First-principles data

Calculations on tetragonal LiBO2 with DFT (r2SCAN) yield a maximum polar LO phonon wavenumber of 1211 cm^-1.

Calculations on CsMgUF6 (Imma) with r²SCAN+U yield a mean Bader atomic volume of cesium of 35.3 Å^3, a mean Bader atomic volume of magnesium of 4.5 Å^3, a mean Bader atomic volume of uranium of 19.7 Å^3 and a mean Bader atomic volume of fluorine of 15.7 Å^3.

Calculations on V6Mo3ZnW2 intermetallic (Immm, no. 71) with MACE-MPA-0 (machine-learned potential) yield a bulk modulus B_0 of 238 GPa.

Calculations on ZnCdTeSe (R3m, no. 160) with r²SCAN+rVV10 yield a Cd phonon band center of 99 cm^-1, a Zn phonon band center of 141 cm^-1, a Te phonon band center of 115 cm^-1 and a Se phonon band center of 152 cm^-1.

With r²SCAN shifted to the HSE06 gap, we obtain for In2GeS4 (Pnma, no. 62) a refractive index along the a axis at 589 nm of 3.15, a n_b(589 nm) of 3.20 and a refractive index for 589 nm light polarised parallel to the c-axis of 3.14.

With DFT (r2SCAN), we obtain for double perovskite TaYSr2O6 a largest phonon frequency in the Brillouin zone of 800 cm^-1, an arithmetic mean of the phonon frequencies of 300 cm^-1, a Debye temperature from the first moment of the phonon density of states of 576 K, a largest phonon band gap of 124 cm^-1, a zero-point energy of 55.9 meV atom⁻¹ and a specific heat capacity at constant volume c_V (T = 298 K) of 0.377 J/(g K).

Calculations on Mg4Hg3CdS2Se6 (Cm, no. 8) (+2% uniaxial strain along [010]) with hybrid DFT (HSE06) yield a cell volume per atom of 27.1 Å³/atom.

With r²SCAN+rVV10, we obtain for the thallium indium plutonium bromide Tl2InPuBr8 (P2/m, no. 10) an abs(m_spin) on Pu (SOC) of 4.63 μB and a net spin moment μ_S from a spin-orbit calculation of 4.85 μB per formula unit.